First-principles data

When YScIr [Pnma] is calculated with DFT-r2SCAN, the plasma frequency is 2.06 eV, the rms electron group velocity at EF is 2.20 ×10⁵ m/s, the bulk resistivity × electron mean free path is 28.7 ×10⁻¹⁶ Ω m², the ħω_p,min is 1.83 eV, the ωp,max is 2.25 eV and the ρλ along the most favorable axis is 25.0 ×10⁻¹⁶ Ω m². When tetragonal TiNbAl2 [P4/mmm] is calculated with DFT-r2SCAN, the plasma frequency is 5.26 eV, the rms electron group velocity at EF is 5.65 ×10⁵ m/s, the bulk resistivity × electron mean free path is 10.5 ×10⁻¹⁶ Ω m², the ħω_p,min is 5.10 eV, the ωp,max is 5.56 eV and the ρλ along the most favorable axis is 9.31 ×10⁻¹⁶ Ω m². When tetragonal MgZn12 [I4/mmm] is calculated with DFT-r2SCAN, the plasma frequency is 6.65 eV, the rms electron group velocity at EF is 9.95 ×10⁵ m/s, the bulk resistivity × electron mean free path is 11.8 ×10⁻¹⁶ Ω m², the ħω_p,min is 6.29 eV, the ωp,max is 7.33 eV and the ρλ along the most favorable axis is 10.7 ×10⁻¹⁶ Ω m². When monoclinic Ba4Ge5Si2 [P2/m] is calculated with DFT-r2SCAN, the plasma frequency is 2.43 eV, the rms electron group velocity at EF is 4.10 ×10⁵ m/s, the bulk resistivity × electron mean free path is 36.9 ×10⁻¹⁶ Ω m², the ħω_p,min is 2.17 eV, the ωp,max is 2.82 eV and the ρλ along the most favorable axis is 28.2 ×10⁻¹⁶ Ω m². We ran DFT-r2SCAN on tetragonal YNiZnGe2 [I-4m2] and found that its plasma frequency is 4.12 eV, its rms electron group velocity at EF is 7.05 ×10⁵ m/s, its bulk resistivity × electron mean free path is 20.9 ×10⁻¹⁶ Ω m², its ħω_p,min is 3.54 eV, its ωp,max is 4.39 eV and its ρλ along the most favorable axis is 19.4 ×10⁻¹⁶ Ω m². We ran DFT-r2SCAN on tetragonal La2Ru3PtGe4 [P-4m2] and found that its plasma frequency is 3.29 eV, its rms electron group velocity at EF is 4.26 ×10⁵ m/s, its bulk resistivity × electron mean free path is 20.8 ×10⁻¹⁶ Ω m², its ħω_p,min is 2.68 eV, its ωp,max is 4.25 eV and its ρλ along the most favorable axis is 14.0 ×10⁻¹⁶ Ω m². When rhombohedral Sc4PdCu2Al [R-3m] is calculated with DFT-r2SCAN, the plasma frequency is 3.93 eV, the rms electron group velocity at EF is 3.83 ×10⁵ m/s, the bulk resistivity × electron mean free path is 13.1 ×10⁻¹⁶ Ω m², the ħω_p,min is 3.28 eV, the ωp,max is 4.22 eV and the ρλ along the most favorable axis is 11.6 ×10⁻¹⁶ Ω m². When tetragonal MnCo2AuN [P4/mmm] is calculated with DFT-r2SCAN, the plasma frequency is 3.79 eV, the rms electron group velocity at EF is 3.67 ×10⁵ m/s, the bulk resistivity × electron mean free path is 14.4 ×10⁻¹⁶ Ω m², the ħω_p,min is 3.12 eV, the ωp,max is 4.86 eV and the ρλ along the most favorable axis is 8.12 ×10⁻¹⁶ Ω m². We ran DFT-r2SCAN on CaSn2Ge [P4/mmm] and found that its plasma frequency is 5.57 eV, its rms electron group velocity at EF is 9.56 ×10⁵ m/s, its bulk resistivity × electron mean free path is 16.4 ×10⁻¹⁶ Ω m², its ħω_p,min is 5.37 eV, its ωp,max is 5.67 eV and its ρλ along the most favorable axis is 16.4 ×10⁻¹⁶ Ω m². When tetragonal La2TiAu3Al4 [P-4m2] is calculated with DFT-r2SCAN, the plasma frequency is 2.12 eV, the rms electron group velocity at EF is 2.20 ×10⁵ m/s, the bulk resistivity × electron mean free path is 28.3 ×10⁻¹⁶ Ω m², the ħω_p,min is 1.29 eV, the ωp,max is 2.43 eV and the ρλ along the most favorable axis is 22.8 ×10⁻¹⁶ Ω m². When CaYMg2 [P4/mmm] is calculated with DFT-r2SCAN, the plasma frequency is 3.49 eV, the rms electron group velocity at EF is 4.72 ×10⁵ m/s, the bulk resistivity × electron mean free path is 20.1 ×10⁻¹⁶ Ω m², the ħω_p,min is 2.90 eV, the ωp,max is 4.44 eV and the ρλ along the most favorable axis is 13.0 ×10⁻¹⁶ Ω m². When tetragonal Ag2AuSnS4 [I-42m] is calculated with DFT-r2SCAN, the plasma frequency is 2.39 eV, the rms electron group velocity at EF is 2.64 ×10⁵ m/s, the bulk resistivity × electron mean free path is 25.4 ×10⁻¹⁶ Ω m², the ħω_p,min is 2.38 eV, the ωp,max is 2.39 eV and the ρλ along the most favorable axis is 24.0 ×10⁻¹⁶ Ω m². We ran DFT-r2SCAN on orthorhombic Tb2AlGe3 [Pnma] and found that its plasma frequency is 2.84 eV, its rms electron group velocity at EF is 4.48 ×10⁵ m/s, its bulk resistivity × electron mean free path is 28.7 ×10⁻¹⁶ Ω m², its ħω_p,min is 2.01 eV, its ωp,max is 3.90 eV and its ρλ along the most favorable axis is 16.1 ×10⁻¹⁶ Ω m². When monoclinic Pt4B3 [C2/c] is calculated with DFT-r2SCAN, the plasma frequency is 4.63 eV, the rms electron group velocity at EF is 6.49 ×10⁵ m/s, the bulk resistivity × electron mean free path is 15.9 ×10⁻¹⁶ Ω m², the ħω_p,min is 3.25 eV, the ωp,max is 5.28 eV and the ρλ along the most favorable axis is 13.0 ×10⁻¹⁶ Ω m². When tetragonal Ta5Tc3 [P4/mmm] is calculated with DFT-r2SCAN, the plasma frequency is 5.23 eV, the rms electron group velocity at EF is 7.79 ×10⁵ m/s, the bulk resistivity × electron mean free path is 14.6 ×10⁻¹⁶ Ω m², the ħω_p,min is 4.17 eV, the ωp,max is 5.68 eV and the ρλ along the most favorable axis is 12.5 ×10⁻¹⁶ Ω m². When tetragonal Pd3Zn [I4/mmm] is calculated with DFT-r2SCAN, the plasma frequency is 4.23 eV, the rms electron group velocity at EF is 4.27 ×10⁵ m/s, the bulk resistivity × electron mean free path is 13.8 ×10⁻¹⁶ Ω m², the ħω_p,min is 3.78 eV, the ωp,max is 4.44 eV and the ρλ along the most favorable axis is 11.9 ×10⁻¹⁶ Ω m².